Computed values

Cl6KMgRu (P312) / r2SCAN+rVV10 / 3p orbital population per K atom (occupied states): 6.0 / centroid of the occupied K 3p PDOS (E_VBM = 0): -12.86 eV / 4d orbital population per Ru atom (occupied states): 6.5 / centroid of the occupied Ru 4d PDOS (E_VBM = 0): -2.27 eV / 3p orbital population per Cl atom (occupied states): 5.5 / centroid of the occupied Cl 3p PDOS (E_VBM = 0): -3.30 eV
F11Mn2Pa (C2/c) / r2SCAN+U / 3d orbital population per Mn atom (occupied states): 4.7 / centroid of the occupied Mn 3d PDOS (E_VBM = 0): -3.12 eV / 6d orbital population per Pa atom (occupied states): 1.2 / centroid of the occupied Pa 6d PDOS (E_VBM = 0): -4.53 eV / 5f orbital population per Pa atom (occupied states): 1.3 / centroid of the occupied Pa 5f PDOS (E_VBM = 0): -3.45 eV
MgPt2Y (P4/mmm) / DFT-r2SCAN / 4d orbital population per Y atom (occupied states): 2.2 / Y 4d-band center vs. EF (occupied states): -3.54 eV / 5d orbital population per Pt atom (occupied states): 9.2 / Pt 5d-band center vs. EF (occupied states): -3.41 eV
CsFe2S3 (Cmcm) / r2SCAN+rVV10 / 5p orbital population per Cs atom (occupied states): 6.0 / centroid of the occupied Cs 5p PDOS (E_VBM = 0): -7.84 eV / 3d orbital population per Fe atom (occupied states): 6.4 / centroid of the occupied Fe 3d PDOS (E_VBM = 0): -3.12 eV / 3p orbital population per S atom (occupied states): 4.8 / centroid of the occupied S 3p PDOS (E_VBM = 0): -2.89 eV